crystal; symmetry; functional; result
AlGa2InO6; Pna21; r²SCAN; "conventional cell volume 426.8 Å³; number of formula units Z 4"
FeNb2S6; Cm; PET-OMat-S+D3(BJ) (machine-learned potential); conventional cell volume (Z = 2) 312.6 Å³
BaP2Zn2; Fmmm; GGA-PBEsol; conventional cell volume (Z = 4) 393.6 Å³
Ga2SeTe; P-3m1; PBE+D3(BJ); "conventional cell volume 217.9 Å³; number of atoms in the cell 8"